Formula & Space group & Case & Functional & Remark & Result \\
\hline
La3NpO8 & Cmcm & - & r2SCAN & - & magnetization M 0.00 Bohr magnetons per atom \\
Co5Pd & P4/mmm & (110) facet, slab thickness = 3.6 Å & SevenNet-l3i5 (machine-learned potential) & - & γ_surf 1.87 J m⁻² \\
Y6CrSb2 & P-62m & 121Sb Mössbauer spectrum & r²SCAN+rVV10 & - & Sb IS vs. InSb 1.74 mm/s; asymmetry parameter of the electric field gradient at Sb 0.00 \\
RbY(SO4)2 & P-3 & - & r2SCAN & - & in-plane (ab) hole effective mass 8.1 mₑ; hole mass parallel to the c-axis 20 mₑ \\
Ag5AuF8 & I-4 & - & r2SCAN & - & magnetization M 0.00 Bohr magnetons per atom \\
Ba3PdSn3 & C2/m & - & r2SCAN & - & formation enthalpy -0.77 eV per atom \\
SmCdB5O10 & P2_1/c & - & r2SCAN & - & VB1–VB2 splitting 0.00 eV \\
Sr4BiAsO & I4mm & - & HSE06+SOC & - & intrinsic carrier density at 600 K 1.8e+14 cm⁻³; intrinsic carrier density at 900 K 1.9e+16 cm⁻³ \\
Ge2P2S6 & P2_1/c & - & r2SCAN & - & √⟨u_a²⟩ of S at 298 K 0.124 angstrom; rms displacement u_rms of S along [010] at T = 298 K 0.144 angstrom; rms displacement of S along c at 298 K 0.134 angstrom \\
R3m MoS2(0001) on Pnma SnSe(100) & - & - & r²SCAN+rVV10 & - & ideal work of separation (W_sep) 0.36 J m⁻²; shortest nearest-neighbor distance across the interface 3.39 angstrom; interface dipole potential 0.21 eV \\
SrAg2SiSeS3 & P1 & - & r2SCAN & signs depend on the cell's orientation & linear electro-optic coefficient r61 0.44 pm/V; linear electro-optic coefficient r13 -0.38 pm/V; linear electro-optic coefficient r12 0.37 pm/V; linear electro-optic coefficient r51 0.35 pm/V; linear electro-optic coefficient r41 0.31 pm/V; linear electro-optic coefficient r52 -0.24 pm/V \\
Pb3Mg3(TeO6)(PO4)2 & P321 & - & r2SCAN & signs depend on the cell's orientation & second-order non-linear optical coefficient d11 -4.42 pm/V \\